DFT results

When the TaSb2 (001)/monoclinic HfO2 (11-1) interface is calculated with r2SCAN+rVV10 (remark: this method failed a lab check: work of separation), the work of separation W_sep is 1.53 J m⁻².
When P-3m1 MgI2(0001) on P4/mmm K2PtCl4(100) is calculated with r2SCAN+rVV10, the work of separation W_sep is 0.162 J m⁻², the minimum interfacial distance is 3.54 Å and the interfacial dipole energy is 0.436 eV.